Simulation summary

Task: estimate the PET-OMAD-S (machine-learned potential) result for Sc2Si in P63/mmc (on the lattice of Sc2Al).
Answer: wavenumber of the lowest-lying optical phonon at the Brillouin zone centre (negative if imaginary) 126.0 cm-1

Q: What does r2SCAN+rVV10 give for tetragonal AuCsH3 in I4/mmm?
A: The net magnetization is 0.0 μB/atom.